Q: What does DFT-r2SCAN give for Rh3In3Sn [R-3m]?
A: The energy above hull is 73 meV/atom, the cohesive energy is 4.25 eV/atom, the states at Fermi level is 0.44 per eV per atom, the unenhanced Sommerfeld coefficient is 7.28 mJ/(mol K²), the density is 9.90 g/cm³ and the formation energy with spin-orbit coupling is -0.424 eV/atom.

Task: estimate the PET-OMAD-S (machine-learned potential) result for CaF2 [Fm-3m].
Answer: mean linear thermal expansion coefficient at 300 K 19.09 10⁻⁶/K, mean Grüneisen parameter at 300 K 1.744, heat capacity at constant pressure at 300 K 67.77 J/(mol K) and entropy at 298.15 K 69.03 J/(mol K)
When it is measured, the linear thermal expansion coefficient is 19 10⁻⁶/K (293 K), the Grüneisen parameter is 1.7 (derived from expansion, compressibility and heat capacity), the heat capacity is 66.9 J/(mol K) (fluorite, single crystal, 296.5 K) and the standard entropy is 68.87 J/(mol K).

Q: What does DFT-r2SCAN give for Pd3Ag4Au4 [Immm]?
A: The energy above hull is 12 meV/atom, the cohesive energy is 3.51 eV/atom, the states at Fermi level is 0.28 per eV per atom, the unenhanced Sommerfeld coefficient is 7.3 mJ/(mol K²), the density is 13.97 g/cm³ and the formation energy with spin-orbit coupling is -0.110 eV/atom.

Q: What does r²SCAN+rVV10 give for HfS2 [R-3m]?
A: The volume at 300 K is 23.12 Å³/atom, the density at 300 K is 5.81 g/cm³, the static bulk modulus is 28 GPa, the bulk modulus at 0 K is 27 GPa, the bulk modulus at 300 K is 25 GPa and the heat capacity at constant pressure at 300 K is 67.8 J/(mol K).
Experimentally, HfS2 (P-3m1) has a density of 6.03 g/cm³ and a bulk modulus of 31.9 GPa.

Q: What does PBEsol+DMFT give for Mn6O [P-31m] (-1.5% uniaxial strain along [11-20])?
A: The electronic heat capacity coefficient γ is 36.477 mJ/(mol K²).

Task: estimate the DFT-r2SCAN result for ordered Cu3Ge0.5Si0.5 [P4/mmm].
Answer: energy above hull 48 meV/atom, cohesive energy 3.99 eV/atom, states at Fermi level 0.31 per eV per atom, unenhanced Sommerfeld coefficient 2.88 mJ/(mol K²) and density 8.33 g/cm³

Task: estimate the r²SCAN, harmonic, at constant volume result for 2H delafossite AgAlO2.
Answer: harmonic heat capacity at 298 K by r2SCAN 72.8 J/(mol K)

Q: What does DFT-r2SCAN give for Pt6Ga2B [Fm-3m]?
A: The energy above hull is 111 meV/atom, the cohesive energy is 5.47 eV/atom, the states at Fermi level is 0.49 per eV per atom, the unenhanced Sommerfeld coefficient is 10.35 mJ/(mol K²), the density is 16.73 g/cm³ and the formation energy with spin-orbit coupling is -0.333 eV/atom.